{"formula": "monoclinic Ag2 Se2 Si1 Te2 Zn1", "sg": "C2, #5", "xc": "r²SCAN", "shortest distance from Ag to its first shell of neighbours [Å]": 2.653, "longest distance from Ag to its first shell of neighbours [Å]": 2.765}